DFT results

r2SCAN gives monoclinic Dy$_{2}$Li$_{3}$S$_{6}$Sm (C2/m) an electron mass (along b) of 0.44 m_e, an electron mass (along a) of 0.44 m_e and an electron mass (normal to the ab plane) of 0.54 m_e. r2SCAN predicts that trigonal CaO$_{6}$PtTe (P-31c) has an electron mass (in the ab plane) of 2.8 m_e and an electron mass (along c) of 27 m_e.